SrGaSiH (P3m1, #156) was studied in GGA-PBEsol, where its volume of the unit cell (Z = 1) equals 72.35 Å³.

SiGe (Pmma) was studied in DFT-LDA, where its volume of the unit cell (4 atoms) equals 83.59 Å³.

Within r²SCAN, TmCo12B6 (R-3m, #166) is found to have a volume of the unit cell (hexagonal axes, Z = 3) of 552.3 Å³.

Within PET-OMAD-S (machine-learned potential), InAl3P3Sb (R3m, #160) is found to have a volume of the unit cell (hexagonal axes) of 566.7 Å³, a number of formula units Z of 3 and a volume per atom of 23.61 Å³.

Within MACE-MPA-0 (machine-learned potential), ThTi2O6 (C2/m) is found to have a volume of the unit cell of 237.9 Å³ and a number of atoms in the cell of 18.

CdI2-type hafnium disulphide was studied in PBE+D3(BJ), where its volume of the unit cell equals 64.54 Å³ and its number of atoms in the cell equals 3.

Within revPBE, Pt2B (P63/mmc, #194) is found to have a volume of the unit cell (Z = 2) of 79.02 Å³.

Within r2SCAN+rVV10, Bi2SbAs (R3m, #160) is found to have a volume of the unit cell (hexagonal axes) of 365.9 Å³ and a number of formula units Z of 3.

Within r²SCAN, Sc3Ag2Ga4 (C2/m, #12) is found to have a volume of the unit cell of 328.0 Å³ and a number of atoms in the cell of 18.

Within GGA-PBEsol, Zr2ZnIn (I4/mmm, #139) is found to have a volume of the unit cell (8 atoms) of 156.5 Å³.

Within r²SCAN, rubidium hafnium chloride (Rb2HfCl6) (R-3, #148) is found to have a volume of the unit cell (hexagonal axes, Z = 3) of 793.8 Å³.

Within r2SCAN+rVV10, TlUBr6 (Cc) is found to have a volume of the unit cell of 1193 Å³, a number of formula units Z of 4 and a volume per atom of 37.27 Å³.

Within PBE+D3(BJ), WNb3S7Se (P3m1, #156) is found to have a volume of the unit cell of 224.3 Å³, a number of formula units Z of 1 and a volume per atom of 18.69 Å³.

Within r²SCAN, SrNi2P2 (I4/mmm, #139) is found to have a volume of the unit cell (Z = 2) of 167.8 Å³.

RbSnP (R3m, #160) was studied in PET-MAD-S 1.6 (machine-learned potential), where its volume of the unit cell (hexagonal axes) equals 283.1 Å³ and its number of formula units Z equals 3.

Within r2SCAN+U+rVV10, Cu5Cr2O10 (P-1) is found to have a volume of the unit cell (Z = 1) of 196.7 Å³.

Within HSE06+D3, BiInS3 (Pnma, #62) is found to have a volume of the unit cell of 456.2 Å³ and a number of formula units Z of 4.

Y3RhIr2Zn3 (P-62m, #189) was studied in r²SCAN, where its volume of the unit cell (9 atoms) equals 169.3 Å³ and its volume per atom equals 18.81 Å³.

HfMoP (P-62m) was studied in PET-MAD-S 1.6 (machine-learned potential), where its volume of the unit cell (9 atoms) equals 141.3 Å³.

MgMn2Cr2Te5 (P63/mmc, #194) was studied in r²SCAN, where its volume of the unit cell equals 486.8 Å³ and its number of formula units Z equals 2.

Within PET-OMAD-S (machine-learned potential), TaWMoC3 (R3, #146) is found to have a volume of the unit cell (hexagonal axes, Z = 3) of 190.3 Å³.

Ta9Re2Ni2C7 (I4/mmm) was studied in r²SCAN, where its volume of the unit cell (40 atoms) equals 485.2 Å³ and its volume per atom equals 12.13 Å³.

Li6Co3I14 (P-1, #2) was studied in r²SCAN, where its volume of the unit cell equals 712.5 Å³, its number of atoms in the cell equals 23 and its volume per atom equals 30.98 Å³.

carbon (C) (Fd-3m, #227) was studied in GGA-PBE, where its volume of the unit cell (8 atoms) equals 45.61 Å³.

Within GGA-PBEsol, anti-NiAs-type niobium mononitride is found to have a volume of the unit cell (Z = 2) of 42.58 Å³.

Pb2SeTe (R-3m, #166) was studied in PET-MAD-S 1.6 (machine-learned potential), where its volume of the unit cell (hexagonal axes) equals 388.6 Å³ and its number of formula units Z equals 3.

In4As3Sb (Pmm2) was studied in GFN1-xTB (tight binding), where its volume of the unit cell equals 237.1 Å³ and its number of formula units Z equals 1.

LaYAl2O6 (R32, #155) was studied in SevenNet-0 (machine-learned potential), where its volume of the unit cell (hexagonal axes) equals 324.1 Å³ and its number of atoms in the cell equals 30.

BeCdSi2As4 (I-4, #82) was studied in MACE-MPA-0 (machine-learned potential), where its volume of the unit cell (16 atoms) equals 354.6 Å³.

CdN4 (C2/m, #12) was studied in GGA-PBEsol, where its volume of the unit cell equals 108.3 Å³ and its number of formula units Z equals 2.

ferroelectric LN was studied in GGA-PBE, where its volume of the unit cell (hexagonal axes, Z = 6) equals 326.9 Å³.

Cd4SSe3 (Pmmm) was studied in HSE, where its volume of the unit cell (8 atoms) equals 178.5 Å³.